crystal  space group  theory  remark  result
La2NiO6V  #148  PET-OMat-S (machine-learned potential)  not the ground state  volume of the conventional unit cell (hexagonal axes) 366.4 Å³; number of atoms in the cell 30; volume per atom 12.21 Å³
Co7YZr  #166  r2SCAN  -  volume of the conventional unit cell (hexagonal axes) 743.6 Å³; number of atoms in the cell 54; volume per atom 13.77 Å³
CdMgSTe  #25  PBEsol  -  volume of the conventional unit cell 113.1 Å³; number of formula units Z 1; volume per atom 28.26 Å³
CHf3N3V  #38  MACE-MPA-0 (machine-learned potential)  -  volume of the conventional unit cell (16 atoms) 179.2 Å³; volume per atom 11.20 Å³